Calculated properties

Ti4CBi2N (space group P-3m1) was studied in r2SCAN, where its electronic density of states at the Fermi level N(E_F) equals 0.63 per eV per atom.